First-principles data

| Crystal | Symmetry | Theory | Result |
|---|---|---|---|
| NbS | P-6m2 | PBEsol | volume of the unit cell (2 atoms) 30.28 Å³ |
| CuMgP4O12 | C2/c | r2SCAN | volume of the unit cell (Z = 4) 838.1 Å³ |
| SnS$_2$ | Fd-3m, no. 227 | PBEsol | volume of the unit cell (Z = 16) 1110 Å³ |
| In2GaAl3N6 | P3m1 | PBEsol | volume of the unit cell 146.6 Å³; number of formula units Z 1; volume per atom 12.22 Å³ |
| GaAgSrCa | F-43m, no. 216 | MS0 | volume of the unit cell (Z = 4) 436.6 Å³; volume per atom 27.29 Å³ |
| KCl | - | PET-MAD-S 1.6 (machine-learned potential) | volume of the unit cell 248.6 Å³; number of atoms in the cell 8 |
| Ga2AlP2As | P3m1 | MS0 | volume of the unit cell (Z = 1) 127.0 Å³ |
| SrBa$_3$O$_2$Br$_4$ | Cm, no. 8 | MACE-MPA-0 (machine-learned potential) | volume of the unit cell (20 atoms) 642.3 Å³; volume per atom 32.11 Å³ |
| Y$_2$CaO$_2$ | I4/mmm, no. 139 | r2SCAN+rVV10 | volume of the unit cell (10 atoms) 260.5 Å³; volume per atom 26.05 Å³ |
| MoW$_7$ | P-4m2, no. 115 | EAM (force field) | volume of the unit cell (8 atoms) 132.9 Å³; volume per atom 16.61 Å³ |
| AuScGe | P6$_3$mc, no. 186 | MACE-MPA-0 (machine-learned potential) | volume of the unit cell 113.2 Å³; number of atoms in the cell 6 |
| WB$_2$ | R-3m, no. 166 | BEEF-vdW | volume of the unit cell (hexagonal axes, 18 atoms) 166.4 Å³ |
| Cd$_3$Ba$_2$Sb$_4$ | C222, no. 21 | r2SCAN | volume of the unit cell (Z = 2) 585.0 Å³ |
| In$_2$Mn$_2$Ba | I4/mmm, no. 139 | PBEsol | volume of the unit cell 248.9 Å³; number of atoms in the cell 10 |
| Al$_6$P$_5$N | P31m, no. 157 | PBE | volume of the unit cell (12 atoms) 224.1 Å³ |
| hexagonal BaZrSe3 | P63/mmc | r2SCAN | volume of the unit cell 290.1 Å³; number of atoms in the cell 10 |